Computed values

When Sc4TiO8 [Cm] is calculated with r²SCAN, the volume of the unit cell is 665.1 Å³ and the number of atoms in the cell is 52.

We ran r²SCAN on chalcopyrite copper gallium ditelluride [I-42d] and found that its unit cell volume (Z = 4) is 437.0 Å³.